{"compound": "Co2MnGe", "space_group": "P4/mmm", "method": "r²SCAN", "Co 3d electron count per atom (filled states)": 7.9, "occupied Co 3d band centre relative to EF [eV]": -1.96, "Mn 3d electron count per atom (filled states)": 5.8, "occupied Mn 3d band centre relative to EF [eV]": -2.37, "Ge 4s electron count per atom (filled states)": 1.4, "occupied Ge 4s band centre relative to EF [eV]": -9.80}
{"compound": "Sc3MgPt2", "space_group": "P4/mmm, #123", "method": "r²SCAN", "Sc 3d electron count per atom (filled states)": 1.9, "occupied Sc 3d band centre relative to EF [eV]": -2.34, "Pt 5d electron count per atom (filled states)": 9.0, "occupied Pt 5d band centre relative to EF [eV]": -3.85}